Computed values

formula, space group, theory, remark, total energy with respect to the P63/mmc structure [meV atom⁻¹]
Ru3Ir, "P-6m2, #187", HSE06, doubtful: it includes the strain energy of another functional's geometry, 30.35